Formula, Space group, Case, Theory, Phonon frequency below which 50% of the heat is carried for a grain size of 100 nm [cm-1], Phonon frequency below which 90% of the heat is carried for a grain size of 100 nm [cm-1]
melilite-type Y2Be2GeO7, -, calculated at 600 K, r2SCAN, 79, 388
Sr2Ca3Sb4, #14, calculated at 600 K, r2SCAN+rVV10, 34, 99
Ca3BiAs, #59, calculated at 300 K, r2SCAN+rVV10, 78, 184
Yb2O2(CN2), #164, calculated at 600 K, r2SCAN, 83, 177
AlMoO3, #11, calculated at 600 K, r2SCAN+U, 115, 371
ScWN3, #11, calculated at 600 K, r2SCAN, 97, 374
CrHf3Se8, #166, calculated at 600 K, r2SCAN+rVV10, 37, 75
La3AgSiSe7, P63, at 300 K, r2SCAN, 42, 89
BaMgO2, #152, calculated at 600 K, r2SCAN, 51, 356
Ca2H3Br, P-3m1, at 300 K, r2SCAN, 84, 237
scheelite-type gadolinium orthovanadate, -, calculated at 300 K, r2SCAN, 84, 294
Si2Te, #63, calculated at 600 K, r2SCAN+rVV10, 81, 221
double perovskite Ca2MgTeO6, -, calculated at 600 K, r2SCAN, 89, 252
AgZnPS4, #82, calculated at 600 K, r2SCAN, 32, 96
CuPdTeO6, #15, calculated at 600 K, r2SCAN, 85, 238
Mn-cordierite (Mn2Al4Si5O18), -, calculated at 300 K, r2SCAN+U, 78, 291
SrCoOSe, #186, calculated at 600 K, r2SCAN, 76, 146
RbCuGaF6, #5, calculated at 300 K, r2SCAN, 45, 189
Cu2CdSiSe2S2, #42, calculated at 600 K, r2SCAN, 37, 77
CaSn2Te3, #71, calculated at 300 K, r2SCAN+rVV10, 57, 93
YIn3Se4, #166, calculated at 300 K, r2SCAN+rVV10, 54, 166
AgHgCl4, #14, calculated at 300 K, r2SCAN+rVV10, 43, 106
MnZr(AsO4)2, #119, calculated at 300 K, r2SCAN+U, 99, 240
Mo2SeS3, P3m1, at 300 K, r2SCAN+rVV10, 113, 174